Computed values

Formula & Symmetry & Case & Theory & Result \\
\hline
FrRbNaSb & P-3m1 & 121Sb Mössbauer spectrum & r2SCAN+rVV10 & isomer shift (IS) at the Sb site relative to InSb 0.86 mm/s; eQV_zz(Sb) 0.16 mm/s; EFG tensor eigenvalue V$_{zz}$ for Sb -0.36 ×10²¹ V/m²; η of the EFG at Sb 0.00 \\
C$_8$H$_{10}$Br$_2$ & C2/c, No. 15 & - & r2SCAN+rVV10 & energy separation ΔE to the next valence band 0.00 eV \\
Cs$_3$Na(O$_2$)$_4$ & I$\bar{4}$2m, No. 121 & - & DFT (r2SCAN) & energy above the hull (EAH) 44 meV per atom; atomisation energy per atom 3.04 eV/atom; mass density 3.55 g/cm^3 \\
gallium nitride (GaN) & - & - & DFT (r2SCAN) & percent change in lattice parameter a per 1% change in volume 0.34; percent change in lattice parameter c per 1% change in volume 0.33 \\
SrAgScTe$_3$ & Cmcm, No. 63 & - & r2SCAN+rVV10 & mean Ag Bader volume 21.2 Å3; mean Sr Bader volume 20.4 Å3; mean Sc Bader volume 12.3 Å3; mean Te Bader volume 39.6 Å3 \\
WN2 & P6422 & Nb on W's site & r2SCAN, against HSE06's band edges & donor depth below E$_c$ 1.11 eV; energy separation between the deepest defect level and the nearest band edge 0.48 eV; dopant acceptor ionization energy E$_A$ − E$_V$ 0.48 eV \\
YAgSi & Pnma, No. 62 & - & hybrid DFT (HSE06) & calculated E$_g$ 0.00 eV \\
Mg3(BO3)2 & Pnnm & - & DFT (r2SCAN) & G-modulus 86 GPa; elastic modulus (E) 213 GPa \\
ZrB$_{12}$(110)/LiAlGe(110) interface & - & - & r2SCAN+rVV10 & shortest nearest-neighbour distance across the interface 2.12 angstrom; interfacial dipole energy 1.26 eV \\
Li$_2$TeSeO$_6$F$_2$ & Cm, No. 8 & - & HSE06+D3(BJ) & formation energy -1.32 eV/atom \\
GaAsSeS$_3$ & P1, No. 1 & for T = 600 K & r2SCAN+rVV10 & median mean free path of heat-carrying phonons 17 nm; median v$_g$ of heat-carrying phonons 2.2 km s⁻¹; median relaxation time τ of the heat carriers 7.4 ps \\
Sr2Cr3O8 & P-1 & - & r2SCAN+U & elastic constant C$_{24}$ -9.4 GPa; elastic constant C$_{25}$ -21.9 GPa; elastic constant C$_{26}$ 6.4 GPa; elastic constant C$_{34}$ -9.1 GPa; elastic constant C$_{35}$ -11.0 GPa; elastic constant C$_{36}$ -6.8 GPa \\
NaLuBi$_2$O$_6$ & R3, No. 146 & - & r2SCAN+D3(BJ)-ATM & lowest zone-center optical phonon frequency (negative if imaginary) 108.3 cm-1 \\
NbW$_4$S$_{10}$ & Cm, No. 8 & V$_\text{S}^{0}$ defect (site 3 of 10), supercell size: 30 atoms, reference: pure elements & r2SCAN+D3(BJ) & defect formation enthalpy ΔH$_f$ 3.49 eV \\
Sr$_2$Ca & I4/mmm, No. 139 & - & DFT (r2SCAN) & atomisation energy per atom 1.87 eV/atom; mass density 2.29 g/cm^3 \\
Ca2ZrO4 & Pbam & - & DFT (r2SCAN) & energy above the hull (EAH) 0.0 meV per atom; atomisation energy per atom 6.53 eV/atom; mass density 4.22 g/cm^3 \\